DFT results

compound & symmetry & functional & remark & result \\
\hline
Zr$_{3}$Cu$_{2}$Zn & Cmmm & r2SCAN & - & resistivity times mean free path along worst axis 19.4 ×10⁻¹⁶ Ω m²; spin polarisation of current -26 % \\
Ni$_{2}$Pt$_{6}$Ge & C2/m & r2SCAN & - & states at the Fermi level per eV per atom of its element (Ni 3d) 1.02; states at the Fermi level per eV per atom of its element (Pt 5d) 0.62; states at the Fermi level per eV per atom of its element (Ge 4s) 0.094; states at the Fermi level per eV per atom of its element (Ge 4p) 0.17 \\
In$_{0.5}$Al$_{0.4375}$Ga$_{0.0625}$As/In$_{0.5}$Al$_{0.4375}$Ga$_{0.0625}$As$_{0.875}$Sb$_{0.125}$ heterojunction on In$_{0.875}$Al$_{0.125}$As(001) & - & HSE06 + spin-orbit coupling & - & electron barrier from the first layer into the second 0.0112 eV; hole barrier from the first layer into the second -0.111 eV; theoretical first layer's gap 1.01 eV; theoretical second layer's gap 0.914 eV \\
ordered Rb$_{0.75}$Na$_{0.25}$I$_{2}$ & Cm & r2SCAN & doubtful & hole mass (harmonic mean over directions) 0.489 m_e \\